With r²SCAN+U, we obtain for V2O3F3 (space group P1, triclinic) a unit-cell volume (Z = 2) of 198.7 Å³ and a volume per atom of 12.42 Å³.